formula, symmetry, system, functional, distance between the film's outermost nuclei other than H [Å], shortest distance between two atoms other than H [Å]
ordered Ge0.25Si0.75, #59, "(100) surface plane, 5.8 Å thick hydrogen-passivated film", HSE06 hybrid DFT, 3.876, 2.341
α-Sn, Fd-3m, "(311) surface, 7.9 Å film, hydrogen-capped", r2SCAN meta-GGA, 7.609, 2.813